First-principles data

| Compound | Symmetry | Method | Reflectance dip wavelength [nm] | Minimum reflectance of the dip [%] |
|---|---|---|---|---|
| Ba2Hg | I4/mmm | r2SCAN+rVV10 | 480 | 45 |
| Ba2MgRh4Sn3 | P-4m2 | r²SCAN | 610 | 50 |
| AlNbTiV | F-43m | r²SCAN | 560 | 53 |
| AgBa3Pt | Cmmm | r²SCAN | 440 | 23 |
| NbTa3 | P4/mmm | r²SCAN | 560 | 38 |
| La3Se2S | I4/mmm | r2SCAN+rVV10 | 550 | 19 |
| Ca3GeIn3Pd2 | P-62m | r²SCAN | 610 | 53 |
| BiPdPtO6 | P-31c | r²SCAN | 440 | 24 |
| Sr3Pd2Sn7 | Cmmm | r²SCAN | 470 | 49 |
| Co4MnSi2V | R-3m | r²SCAN | 620 | 44 |
| Al8Au4CaSi | I4/mmm | r²SCAN | 620 | 33 |
| Sr2Pd6Ge | P-3m1 | r²SCAN | 420 | 45 |